First-principles data

1. titanium indium nitride Ti₃InN [C2/m]: r2SCAN elastic constant (C44) 85.1 GPa, elastic constant (C55) 54.0 GPa, elastic constant (C66) 84.8 GPa, elastic constant (C15) 1.6 GPa, elastic constant (C25) -26.8 GPa, elastic constant (C35) 12.0 GPa
2. C10H9NO5S [P-1]: r2SCAN+rVV10 elastic constant (C24) -1.3 GPa, elastic constant (C25) -0.7 GPa, elastic constant (C26) 0.0 GPa, elastic constant (C34) -0.4 GPa, elastic constant (C35) 1.4 GPa, elastic constant (C36) 0.1 GPa
3. Sr3Mg4Ag4 [Immm]: r2SCAN elastic constant (C44) 13.3 GPa, elastic constant (C55) 14.0 GPa, elastic constant (C66) 30.5 GPa
4. Sr12Au6Al [Im-3]: r2SCAN elastic constant (C11) 39.3 GPa, elastic constant (C12) 12.9 GPa, elastic constant (C44) 5.5 GPa
5. Ca₅Sb₂As₂ [Cmce]: r2SCAN+rVV10 elastic constant (C44) 20.1 GPa, elastic constant (C55) 34.5 GPa, elastic constant (C66) 10.2 GPa
6. lead gold iodide Pb₂AuI₇ [P1̄]: r2SCAN+rVV10 elastic constant (C11) 27.0 GPa, elastic constant (C12) 12.2 GPa, elastic constant (C13) 11.9 GPa, elastic constant (C22) 21.6 GPa, elastic constant (C23) 12.3 GPa, elastic constant (C33) 49.7 GPa
7. bismuth indium selenide BiInSe₂ [C2/m]: r2SCAN+rVV10 elastic constant (C44) 21.0 GPa, elastic constant (C55) 6.1 GPa, elastic constant (C66) 2.3 GPa, elastic constant (C15) 12.0 GPa, elastic constant (C25) -0.6 GPa, elastic constant (C35) 2.9 GPa
8. barium nickel ruthenium germanide BaNiRuGe₂ [I4̄m2]: r2SCAN elastic constant (C11) 142 GPa, elastic constant (C12) 55.3 GPa, elastic constant (C13) 52.2 GPa, elastic constant (C33) 72.7 GPa, elastic constant (C44) 46.3 GPa, elastic constant (C66) 60.8 GPa
9. intermetallic CrFe₅Al₂ [I4/mmm]: r2SCAN (remark: elastically unstable) elastic constant (C11) 281 GPa, elastic constant (C12) 7.0 GPa, elastic constant (C13) 82.8 GPa, elastic constant (C33) 229 GPa, elastic constant (C44) 68.3 GPa, elastic constant (C66) -4.5 GPa
10. CrWF6 [R-3]: r2SCAN+U elastic constant (C15) -13.1 GPa
11. Ir4Sn3Si [Pm]: r2SCAN elastic constant (C11) 325 GPa, elastic constant (C12) 137 GPa, elastic constant (C13) 122 GPa, elastic constant (C22) 208 GPa, elastic constant (C23) 123 GPa, elastic constant (C33) 189 GPa
12. BeSnAsP [I2₁2₁2₁]: r2SCAN elastic constant (C44) 61.6 GPa, elastic constant (C55) 61.3 GPa, elastic constant (C66) 64.7 GPa
13. calcium tin hydride Ca₃SnH₂ [Cmcm]: r2SCAN elastic constant (C11) 60.5 GPa, elastic constant (C12) 20.5 GPa, elastic constant (C13) 27.3 GPa, elastic constant (C22) 59.8 GPa, elastic constant (C23) 25.7 GPa, elastic constant (C33) 86.4 GPa
14. indium fluoride InF [Pbcm]: r2SCAN+rVV10 elastic constant (C11) 34.9 GPa, elastic constant (C12) 4.4 GPa, elastic constant (C13) 12.4 GPa, elastic constant (C22) 41.2 GPa, elastic constant (C23) 20.9 GPa, elastic constant (C33) 47.4 GPa
15. intermetallic Sr₂IrPt₃Sn₄ [P4̄m2]: r2SCAN (remark: elastically unstable) elastic constant (C11) 128 GPa, elastic constant (C12) 45.6 GPa, elastic constant (C13) 96.7 GPa, elastic constant (C33) 149 GPa, elastic constant (C44) 22.0 GPa, elastic constant (C66) -5.6 GPa
16. NaNbO₂F₂ [P2₁/c]: r2SCAN elastic constant (C44) 35.8 GPa, elastic constant (C55) 20.9 GPa, elastic constant (C66) 5.5 GPa, elastic constant (C15) 0.1 GPa, elastic constant (C25) 8.8 GPa, elastic constant (C35) -4.5 GPa
17. AgIn5Te8 [C2]: r2SCAN+rVV10 elastic constant (C11) 51.9 GPa, elastic constant (C12) 23.3 GPa, elastic constant (C13) 10.4 GPa, elastic constant (C22) 40.7 GPa, elastic constant (C23) 23.2 GPa, elastic constant (C33) 51.4 GPa
18. scandium nickel germanide Sc₂NiGe₃ [Cm]: r2SCAN elastic constant (C44) 48.0 GPa, elastic constant (C55) 43.3 GPa, elastic constant (C66) 49.2 GPa, elastic constant (C15) -13.5 GPa, elastic constant (C25) 7.9 GPa, elastic constant (C35) -1.1 GPa
19. intermetallic TiTa₂Nb [F4̄3m]: r2SCAN elastic constant (C11) 206 GPa, elastic constant (C12) 139 GPa, elastic constant (C44) 37.2 GPa
20. CuSeO₄ [P2₁/m]: r2SCAN elastic constant (C46) -12.8 GPa
21. intermetallic DyPdSn [Pnma]: r2SCAN elastic constant (C11) 150 GPa, elastic constant (C12) 53.8 GPa, elastic constant (C13) 62.1 GPa, elastic constant (C22) 167 GPa, elastic constant (C23) 109 GPa, elastic constant (C33) 167 GPa
22. intermetallic Nb₃Fe₈Ga [P3m1]: r2SCAN elastic constant (C11) 282 GPa, elastic constant (C12) 104 GPa, elastic constant (C13) 93.1 GPa, elastic constant (C33) 297 GPa, elastic constant (C44) 66.7 GPa, elastic constant (C14) 0.8 GPa
23. praseodymium cobalt boride PrCo₄B [P6/mmm]: r2SCAN elastic constant (C11) 238 GPa, elastic constant (C12) 114 GPa, elastic constant (C13) 97.1 GPa, elastic constant (C33) 282 GPa, elastic constant (C44) 70.5 GPa
24. Ag₂Hg₇P₈I₆ [C2/m]: r2SCAN+rVV10 elastic constant (C11) 77.2 GPa, elastic constant (C12) 29.5 GPa, elastic constant (C13) 41.9 GPa, elastic constant (C22) 92.8 GPa, elastic constant (C23) 51.0 GPa, elastic constant (C33) 77.0 GPa